Computed values

Crystal; Symmetry; Functional; VB1–VB2 splitting [eV]
Ca2BiAt; R-3m; r²SCAN+rVV10; 0.00
KBrCl₆; C2/m; r²SCAN+rVV10; 0.01
CaHfP₂O₈; C2/m; r2SCAN; 0.32
Ba3PbBr8; I4/mmm; r²SCAN+rVV10; 0.00
Cs2AuIF8; Immm; r2SCAN; 1.15
SnCd₂Cl₈; I4̄2m; r²SCAN+rVV10; 0.00
Sn₂Ba₃; P4₃2₁2; r2SCAN; 0.00
KInSnCl6; P312; r²SCAN+rVV10; 1.43
SrSiN₂; C2/c; r2SCAN; 0.00
Cs3SrCd2Br9; P-3m1; r²SCAN+rVV10; 0.00
Na3Tb2SbTe6; C2/m; r²SCAN+rVV10; 0.13
C₁₁H₁₃NO; P2₁; r²SCAN+rVV10; 0.00